First-principles data

Cu3VSe4 [P-43m], interstitial V, in the growth that favours it most
functional: r²SCAN with HSE06 band edges
remark: further charges may be stable
E_form (E_F at midgap): 2.25 eV

antiperovskite Sr3SnO [Pm-3m], Sn vacancy, in the growth that favours it most
functional: r²SCAN+rVV10 with HSE06 band edges
remark: further charges may be stable
E_form (E_F at midgap): 1.37 eV

BaMgF4 [Cmc21], Li on Mg's site, in the growth that favours it most
functional: r²SCAN with HSE06 band edges
E_form (E_F at midgap): -1.31 eV

Ca2SiS4 [Pnma], Si vacancy, in the growth that favours it most
functional: r²SCAN with HSE06 band edges
remark: further charges may be stable
E_form (E_F at midgap): 2.91 eV

monoclinic ScSr₂SbO₆, Hᵢ center, in the growth that favours it most
functional: r²SCAN with HSE06 band edges
E_form (E_F at midgap): 1.32 eV

Bi₂Ba₂O₇ [Imma], V_Ba center, site 4c at 0.25 0.25 0.25, in equilibrium with the phases into which the crystal would decompose
functional: r²SCAN with HSE06 band edges
E_form (E_F at midgap): 1.55 eV

tetragonal PtS, Ni_Pt center, in the growth that favours it most
functional: r²SCAN with HSE06 band edges
remark: further charges may be stable
E_form (E_F at midgap): 0.16 eV

ordered In₀.₂₅Ga₀.₇₅N [P3m1], In_Ga center, site 1b at 1/3 2/3 0.74, in equilibrium with the phases into which the crystal would decompose
functional: r²SCAN with HSE06 band edges
E_form (E_F at midgap): 0.10 eV